We ran SevenNet-0+D3(BJ) (machine-learned potential) on YSe2 (P-1) (remark: doubtful: it relaxed to a cell whose proportions differ from the given one's by over 8%) and found that its unit cell volume is 155.9 Å³ and its number of formula units Z is 2. When Al6 As12 B4 Ga1 In1 (P1) is calculated with MACE-MPA-0 (machine-learned potential), the unit cell volume (24 atoms) is 498.4 Å³. When Ga2S3 (Cm) is calculated with r2SCAN+D4, the unit cell volume is 469.5 Å³ and the number of atoms in the cell is 20. When F6 Fe1 K2 Mg1 (P4/mmm) is calculated with r2SCAN+U, the unit cell volume is 133.0 Å³, the number of formula units Z is 1 and the volume per atom is 13.30 Å³.